First-principles data

Crystal; Space group; Theory; Result
Hf2Zr4In3C3; C2/c; r2SCAN meta-GGA; "Bader partial charge averaged over Hf sites 1.61 e; Bader partial charge averaged over Zr sites 1.60 e; Bader partial charge averaged over In sites -0.94 e; Bader partial charge averaged over C sites -2.26 e"
Sm2Pt6P3; I4_1/amd; r2SCAN meta-GGA; "Bader partial charge averaged over Sm sites 1.76 e; Bader partial charge averaged over Pt sites -0.54 e; Bader partial charge averaged over P sites -0.09 e"
Pt4ZnSi3; Pm; r2SCAN meta-GGA; "Bader partial charge averaged over Pt sites -1.10 e; Bader partial charge averaged over Zn sites 0.58 e; Bader partial charge averaged over Si sites 1.28 e"
TaW2Mo8; C2/m; r2SCAN meta-GGA; "Bader partial charge averaged over Ta sites 0.66 e; Bader partial charge averaged over W sites -0.15 e; Bader partial charge averaged over Mo sites -0.05 e"
K4Tl2S5; P-1; r²SCAN+rVV10; "Bader partial charge averaged over K sites 0.82 e; Bader partial charge averaged over Tl sites 0.87 e; Bader partial charge averaged over S sites -1.01 e"
V2FePd6; Fmmm; r2SCAN meta-GGA; "Bader partial charge averaged over V sites 1.13 e; Bader partial charge averaged over Fe sites 0.49 e; Bader partial charge averaged over Pd sites -0.46 e"
Li3Fe2HP4O14; P-1; r²SCAN+U; "Bader partial charge averaged over Li sites 0.91 e; Bader partial charge averaged over Fe sites 1.53 e; Bader partial charge averaged over H sites 0.67 e; Bader partial charge averaged over P sites 3.86 e; Bader partial charge averaged over O sites -1.57 e"
NaPrGeS4; P21/m; r2SCAN meta-GGA; "Bader partial charge averaged over Na sites 0.90 e; Bader partial charge averaged over Pr sites 2.00 e; Bader partial charge averaged over Ge sites 1.41 e; Bader partial charge averaged over S sites -1.08 e"
Hf3TaAl2C2; P3m1; r2SCAN meta-GGA; "Bader partial charge averaged over Hf sites 1.54 e; Bader partial charge averaged over Ta sites 1.07 e; Bader partial charge averaged over Al sites -0.69 e; Bader partial charge averaged over C sites -2.16 e"
Ca6Mg2P; Fm-3m; r2SCAN meta-GGA; "Bader partial charge averaged over Ca sites 1.19 e; Bader partial charge averaged over Mg sites -2.00 e; Bader partial charge averaged over P sites -2.25 e"
CsPbGaTe3; Cmcm; r²SCAN+rVV10; "Bader partial charge averaged over Cs sites 0.78 e; Bader partial charge averaged over Pb sites 0.78 e; Bader partial charge averaged over Ga sites 0.66 e; Bader partial charge averaged over Te sites -0.74 e"
CrMo2Te6; C2/m; r²SCAN+rVV10; "Bader partial charge averaged over Cr sites 0.93 e; Bader partial charge averaged over Mo sites 0.66 e; Bader partial charge averaged over Te sites -0.38 e"
La7RuCl12; R-3; r²SCAN+rVV10; "Bader partial charge averaged over La sites 1.65 e; Bader partial charge averaged over Ru sites -2.28 e; Bader partial charge averaged over Cl sites -0.77 e"
Y6PtSe2S3; C2/m; r2SCAN meta-GGA; "Bader partial charge averaged over Y sites 1.76 e; Bader partial charge averaged over Pt sites -2.41 e; Bader partial charge averaged over Se sites -1.57 e; Bader partial charge averaged over S sites -1.67 e"
Zr4C2BiSb; P-6m2; r2SCAN meta-GGA; "Bader partial charge averaged over Zr sites 1.63 e; Bader partial charge averaged over C sites -2.23 e; Bader partial charge averaged over Bi sites -0.95 e; Bader partial charge averaged over Sb sites -1.11 e"
Cu2SnV3(PO4)6; P1; r²SCAN+U; "Bader partial charge averaged over Cu sites 1.09 e; Bader partial charge averaged over Sn sites 2.76 e; Bader partial charge averaged over V sites 2.26 e; Bader partial charge averaged over P sites 3.91 e; Bader partial charge averaged over O sites -1.47 e"